First-principles data

We ran r2SCAN+rVV10 on Bi$_{2}$O$_{3}$ (space group No. 62) and found that its volume of the unit cell (Z = 4) is 340.2 Å³.
We ran r2SCAN on Sc2AgZn (space group P4/mmm) and found that its unit-cell volume is 76.68 Å³, its number of atoms in the cell is 4 and its volume per atom is 19.17 Å³.
We ran PBEsol on NaCu$_{4}$S$_{4}$ (space group No. 164) and found that its cell volume V is 147.2 Å³ and its number of atoms in the cell is 9.
We ran PET-OMat-S (machine-learned potential) on AuPdCo$_{2}$Ge$_{4}$ (space group No. 6) and found that its unit cell volume (Z = 1) is 123.7 Å³.
We ran PBEsol on TiPtNi$_{2}$Si$_{4}$ (space group No. 6) and found that its volume of the unit cell is 106.9 Å³ and its number of formula units Z is 1.
When VN (space group No. 186) is calculated with PBEsol, the unit cell volume is 41.83 Å³, the number of atoms in the cell is 4 and the volume per atom is 10.46 Å³.
When Nb5In2 (space group C2/m) is calculated with PBEsol, the conventional cell volume (Z = 2) is 258.9 Å³ and the volume per atom is 18.49 Å³.
When TiSi$_{2}$O$_{6}$ (space group No. 5) is calculated with r2SCAN, the unit-cell volume (Z = 2) is 258.1 Å³ and the volume per atom is 14.34 Å³.
We ran MACE-MPA-0 (machine-learned potential) on Ni$_{2}$NCl (space group No. 115) and found that its unit cell volume (Z = 1) is 56.79 Å³.
When BePbN2 (space group I-42d) is calculated with LDA, the volume of the unit cell (Z = 4) is 186.3 Å³ and the volume per atom is 11.64 Å³.
We ran optB88-vdW on Cu2Tl2STe3 (space group C2) and found that its unit-cell volume is 492.7 Å³ and its number of atoms in the cell is 16.
We ran r2SCAN+U on K6Ni7F21 (space group R-3) and found that its unit cell volume (hexagonal axes, 102 atoms) is 1320 Å³.
We ran r2SCAN on Sn$_{4}$CSi$_{3}$ (space group No. 38) and found that its unit cell volume is 388.5 Å³ and its number of atoms in the cell is 16.
We ran r2SCAN+rVV10 on CeCo2Si2 (space group No. 139) and found that its unit cell volume is 148.1 Å³ and its number of atoms in the cell is 10.
We ran r2SCAN on ScZnGe (space group No. 194) and found that its volume of the conventional unit cell (12 atoms) is 212.2 Å³.
We ran r2SCAN on CaNi$_{2}$Al$_{5}$ (space group No. 71) and found that its conventional cell volume (16 atoms) is 266.1 Å³.
We ran r2SCAN on Ruddlesden–Popper Li$_{2}$SrNb$_{2}$O$_{7}$ (space group No. 63) and found that its cell volume is 563.0 Å³, its number of formula units Z is 4 and its volume per atom is 11.73 Å³.
We ran EAM (force field) on MoCo$_{5}$ (space group No. 189) and found that its conventional cell volume is 71.16 Å³ and its number of formula units Z is 1.
We ran r2SCAN+rVV10 on BN (space group No. 42) and found that its cell volume is 71.06 Å³, its number of atoms in the cell is 8 and its volume per atom is 8.882 Å³.
When Si-III is calculated with SCC-DFTB (tight binding), the volume of the unit cell is 296.3 Å³ and the number of atoms in the cell is 16.
When C$_{8}$H$_{14}$CoO$_{12}$ (space group No. 2) is calculated with r2SCAN+U+rVV10, the unit-cell volume is 298.2 Å³ and the number of atoms in the cell is 35.
We ran HSE06+D3 on TiZr$_{3}$S$_{4}$Se$_{4}$ (space group No. 156) and found that its cell volume V is 283.1 Å³ and its number of formula units Z is 1.
When FeF$_{4}$ (space group No. 64) is calculated with r2SCAN+U, the unit cell volume is 250.8 Å³ and the number of formula units Z is 4.
When Pb$_{2}$Sb$_{2}$O$_{7}$ (space group No. 46) is calculated with HSE06, the volume of the conventional unit cell (44 atoms) is 620.4 Å³.
We ran PBEsol on NbVO$_{5}$ (space group No. 129) and found that its volume of the conventional unit cell is 185.5 Å³ and its number of formula units Z is 2.
We ran PBEsol on TiRuP (space group P-62m) and found that its unit-cell volume is 120.8 Å³, its number of formula units Z is 3 and its volume per atom is 13.42 Å³.
When SrCaAgSb (space group No. 216) is calculated with r2SCAN, the unit cell volume is 464.9 Å³, the number of atoms in the cell is 16 and the volume per atom is 29.06 Å³.
We ran r2SCAN+rVV10 on KHf$_{2}$Se$_{6}$ (space group No. 71) and found that its unit cell volume (18 atoms) is 435.1 Å³.
We ran PBEsol on La2Lu2Si2O (space group I4/mmm) and found that its unit cell volume (Z = 2) is 312.0 Å³.
We ran r2SCAN+rVV10 on Na$_{2}$PmDyTe$_{4}$ (space group No. 10) and found that its conventional cell volume is 253.5 Å³ and its number of atoms in the cell is 8.
We ran PBEsol on Si2GeO6 (space group Ima2) and found that its unit-cell volume (Z = 4) is 497.8 Å³.
When Sc$_{2}$AgGa$_{3}$ (space group No. 25) is calculated with HSE06, the cell volume (6 atoms) is 109.2 Å³.